Within r2SCAN+rVV10, rhombohedral NaSbTe2 (space group R-3m) is found to have a distance to the convex hull of 0.0 meV atom⁻¹, an atomisation energy per atom of 2.77 eV/atom, a calculated density of 5.36 g/cm3 and a SOC-corrected formation energy of -0.522 eV/atom. In the lab, NaSbTe2 (cubic, Fm-3m) shows a density of 5.24 g/cm³ (X-ray density, metastable, quenched).
a P-3m1 MgCl2(0001)/Ibam SiS2(100) stack was studied in r2SCAN+rVV10 with HSE06 band edges, where its VBO (MgCl2 − SiS2) equals -2.03 eV and its CBO (MgCl2 − SiS2) equals 1.09 eV.